MnAl3 [I4/mmm] / r2SCAN / adhesion work on the Zn(0001) surface (r2SCAN meta-GGA) 1.32 J/m2